DFT results

[PBE0@PBE] SiO2, (001)-cut slab, with a thickness of about 9 Å: calculated lowest direct band-gap energy E_dir = 6.364 eV
[GW (G0W0@PBE)] AlInGa2S6 (R3), +5.4% shear strain between [0001] and [1-100]: calculated lowest direct band-gap energy E_dir = 1.985 eV